Simulation summary

Calculations on Ca1 Sr1 [P4/mmm] with PET-OMAD-S (machine-learned potential) yield a linear CTE α_avg (300 K) of 23.30 ×10⁻⁶ K⁻¹, a heat-capacity-weighted average of the mode Grüneisen parameters at room temperature of 1.132, a constant-pressure heat capacity (Cp) at room temperature of 50.22 J/(mol K) and an absolute entropy at 298.15 K of 95.32 J/(mol K).